ordered SnS₀.₂Te₀.₈ in R3̄m, #166 | DFT (PBEsol) | conventional cell volume (hexagonal axes, 30 atoms) 881.4 Å³
Ca6Bi2NS in Fm-3m | r2SCAN+rVV10 | conventional cell volume 1048 Å³ | number of atoms in the cell 40
CaGa₂Se₄ in I422, #97 | r2SCAN+rVV10 | conventional cell volume (Z = 2) 347.3 Å³
NbSb in P2₁3, #198 | HSE03 | conventional cell volume (8 atoms) 158.2 Å³
CoRuIr₄ in Cmc2₁, #36 | DFT (r2SCAN) | conventional cell volume 326.6 Å³ | number of formula units Z 4
GaBNAs in P3m1, #156 | DFT (PBEsol) | conventional cell volume (4 atoms) 50.84 Å³
HfVN₂ in P4/mmm, #123 | DFT (PBE) (remark: doubtful) | conventional cell volume (4 atoms) 42.76 Å³
Al₂AsP in P4̄m2, #115 | GFN1-xTB (tight binding) | conventional cell volume 172.0 Å³ | number of formula units Z 2
beta-MgAgSb in P4/nmm, #129 | hybrid DFT (HSE06) | conventional cell volume (6 atoms) 133.6 Å³
ScZr₃C₂Te₂ in P3m1, #156 | DFT (r2SCAN) | conventional cell volume 145.6 Å³ | number of atoms in the cell 8 | volume per atom 18.20 Å³
IrSi in P2₁3, #198 | DFT (r2SCAN) | conventional cell volume 106.0 Å³ | number of formula units Z 4
PdIBr in Pmn2₁, #31 | HSEsol | conventional cell volume 197.6 Å³ | number of atoms in the cell 6
Zr₃InN in Pm3̄m, #221 | DFT (LDA) | conventional cell volume 87.42 Å³ | number of formula units Z 1
TiTaN in P3m1 | DFT (r2SCAN) | conventional cell volume 38.31 Å³ | number of atoms in the cell 3
ZrSn₃Se₇S in Cm, #8 | PBE+D3(BJ) | conventional cell volume (Z = 2) 599.4 Å³
MgLiF₃ in Pm3̄m, #221 | DFT (PBEsol) | conventional cell volume (Z = 1) 57.79 Å³
Pb₆SnO₈ in Fm3̄m, #225 | SevenNet-0 (machine-learned potential) | conventional cell volume (Z = 4) 1118 Å³ | volume per atom 18.63 Å³
Pb2VO(SeO3)3 in P21/c | r2SCAN+U | conventional cell volume (64 atoms) 953.0 Å³
SrRhNiBiSb in P4/nmm | DFT (PBEsol) | conventional cell volume 216.9 Å³ | number of atoms in the cell 10
MoMnP₂ in P6₃/mmc, #194 | DFT (r2SCAN) | conventional cell volume (8 atoms) 111.6 Å³
SnGe₂O₆ in C222, #21 | MACE-MPA-0 (machine-learned potential) | conventional cell volume 337.4 Å³ | number of atoms in the cell 18 | volume per atom 18.74 Å³
V₂Ru in P3̄m1, #164 | DFT (PBEsol) | conventional cell volume (Z = 1) 38.99 Å³
O3-NaTiS2 in R-3m | DFT (PBE) | conventional cell volume (hexagonal axes) 220.8 Å³ | number of formula units Z 3 | volume per atom 18.40 Å³
In₂GaAlN₄ in Amm2, #38 | GFN1-xTB (tight binding) | conventional cell volume (16 atoms) 234.9 Å³ | volume per atom 14.68 Å³
Al2O3 in R-3 | DFT (PBEsol) | conventional cell volume (hexagonal axes, 30 atoms) 270.0 Å³
Pt₂RhCoAl₄ in Cmmm, #65 | SG4 | conventional cell volume (Z = 2) 212.7 Å³
ZnY2F8 in C2/m | r2SCAN+D3(BJ) | conventional cell volume 286.1 Å³ | number of formula units Z 2
TaPd₅Zn₄ in P4/mmm, #123 | DFT (r2SCAN) | conventional cell volume 143.5 Å³ | number of atoms in the cell 10
PbSrSc4O8 in P-31m | DFT (LDA) | conventional cell volume 219.0 Å³ | number of atoms in the cell 14
InGaAl4Sb6 in P3m1 | DFT (PBEsol) | conventional cell volume 358.3 Å³ | number of atoms in the cell 12
Bi₂Te₂Se in R3̄m, #166 | HSE06+D3 | conventional cell volume (hexagonal axes) 458.1 Å³ | number of formula units Z 3 | volume per atom 30.54 Å³
Hf₆GaN in R3̄, #148 | DFT (r2SCAN) | conventional cell volume (hexagonal axes) 452.5 Å³ | number of formula units Z 3